Simulation summary

AlBi2FeO6 (R3) (on the lattice of ScBi2FeO6) was studied in PBEsol (remark: doubtful), where its harmonic average of the effective mass of holes over crystal directions equals 5.309 m0. Experiment gives unstrained ZnTe (zincblende, F-43m) a hole mass of 0.65 m_e. cubic ZnTe (biaxial ε_∥ = -1.5%, (110) plane) was studied in rSCAN, where its harmonic average of the effective mass of holes over crystal directions equals 0.230 m0, its strain energy equals 4.603 meV per atom and its ⟨σ_∥⟩ (tension positive) equals -1.560 GPa. cubic VCoSi (F-43m) was studied in PBEsol, where its harmonic average of the effective mass of holes over crystal directions equals 0.670 m0, its isotropic shear modulus μ (Hill approximation) equals 112.4 GPa, its VRH-averaged elastic modulus E equals 285.9 GPa, its c11 equals 348.2 GPa and its c12 equals 139.9 GPa. Within PBEsol, YScIn2N4 (P4mm) (remark: doubtful) is found to have a harmonic average of the effective mass of holes over crystal directions of 0.764 m0. calcite CaCO3 (P = 20 GPa) was studied in PBE, where its harmonic average of the effective mass of holes over crystal directions equals 2.277 m0. Within GLLB-SC, Zr3Ge3N8 (C2) is found to have a harmonic average of the effective mass of holes over crystal directions of 1.154 m0. Experiment gives GaP (F-43m) a hole mass of 0.6 m_e (single value). zinc-blende GaP (F-43m) was studied in WC, where its harmonic average of the effective mass of holes over crystal directions equals 0.208 m0. ScIn2AlN4 (P3m1) was studied in PBEsol, where its harmonic average of the effective mass of holes over crystal directions equals 0.544 m0, its isotropic shear modulus μ (Hill approximation) equals 56.84 GPa, its VRH-averaged elastic modulus E equals 151.4 GPa, its c11 equals 233.4 GPa and its c12 equals 115.6 GPa. As measured, LiBr (Fm-3m) has a shear modulus of 15.02 GPa (NaCl structure, polycrystal, 298 K, Voigt-Reuss-Hill average of single-crystal constants, from single-crystal elastic constants), a Young's modulus of 37.67 GPa (NaCl structure, polycrystal, 298 K, Voigt-Reuss-Hill average of single-crystal constants, from single-crystal elastic constants), a C11 of 39.4 GPa (rocksalt), a C12 of 18.8 GPa (single crystal, 298 K) and a C44 of 18.85 GPa (300 K). B1 LiBr was studied in PBE, where its harmonic average of the effective mass of holes over crystal directions equals 1.098 m0, its isotropic shear modulus μ (Hill approximation) equals 16.36 GPa, its VRH-averaged elastic modulus E equals 40.59 GPa, its c11 equals 43.06 GPa, its c12 equals 17.60 GPa and its c44 equals 19.34 GPa. Li3Sb (Fm-3m) (-1.6% uniaxial strain along [110]) was studied in PBEsol+D3, where its harmonic average of the effective mass of holes over crystal directions equals 0.271 m0, its strain energy equals 1.027 meV per atom and its uniaxial stress (+ tensile, − compressive) equals -1.293 GPa. tetragonal GaAl3N4 (I-42m) (biaxially strained by -4.5% in the (100) plane, cell otherwise fixed) was studied in AM05 (remark: doubtful), where its harmonic average of the effective mass of holes over crystal directions equals 0.648 m0. Within PBE+D3(BJ), trigonal Ga2SeS (P3m1) (uniaxial [11-20] strain of -1%) is found to have a harmonic average of the effective mass of holes over crystal directions of 0.305 m0, a strain energy of 0.779 meV per atom and a uniaxial stress (+ tensile, − compressive) of -0.956 GPa. A sheet of orthorhombic GeS (Pnma) (3 layers) was studied in vdW-DF-C09, where its harmonic average of the effective mass of holes over crystal directions equals 0.310 m0. periclase (MgO) (biaxial ε_∥ = -3.6%, (111) plane) was studied in LAK, where its harmonic average of the effective mass of holes over crystal directions equals 0.918 m0, its strain energy equals 36.14 meV per atom and its ⟨σ_∥⟩ (tension positive) equals -18.05 GPa. Within PBEsol, rhombohedral InAlS3 (R3c) (biaxially strained by +2% in the (0001) plane, cell otherwise fixed) is found to have a harmonic average of the effective mass of holes over crystal directions of 0.687 m0. rhombohedral ZnTlGaO4 (R3m) was studied in vdW-DF-cx (remark: doubtful), where its harmonic average of the effective mass of holes over crystal directions equals 1.964 m0. Within PBE, trigonal ScYGaN3 (P3m1) is found to have a harmonic average of the effective mass of holes over crystal directions of 0.628 m0. As measured, unstrained SiC (3C, F-43m) has a hole mass of 0.45 m_e. zinc-blende SiC (uniaxial ε_[110] = +2.4%, ε_⊥ = 0) was studied in GFN1-xTB (tight binding), where its harmonic average of the effective mass of holes over crystal directions equals 0.730 m0, its strain energy equals 8.070 meV per atom and its uniaxial stress (+ tensile, − compressive) equals 9.378 GPa. rhombohedral KS3Br (R3m) was studied in PBEsol+D3(BJ) (remark: doubtful), where its harmonic average of the effective mass of holes over crystal directions equals 4.018 m0. tetragonal GeSi9 (I-4m2) (uniaxial [100] strain of +0.8%) was studied in PBEsol, where its harmonic average of the effective mass of holes over crystal directions equals 0.211 m0, its strain energy equals 0.615 meV per atom and its uniaxial stress (+ tensile, − compressive) equals 1.230 GPa. Within r2SCAN, rhombohedral Ga2AlInO6 (R3) is found to have a harmonic average of the effective mass of holes over crystal directions of 1.640 m0 and a mixing energy relative to GaAlO3 and GaInO3 in the R32 structure of 5.113 meV per atom. Within rSCAN, rhombohedral Rb2O6IBr (R3m) is found to have a harmonic average of the effective mass of holes over crystal directions of 1.272 m0. Within PBE, monoclinic HfSiN2O (Cc) (remark: doubtful) is found to have a harmonic average of the effective mass of holes over crystal directions of 1.839 m0. Within SCAN, rhombohedral NaNbN2 (R-3m) is found to have a harmonic average of the effective mass of holes over crystal directions of 0.352 m0.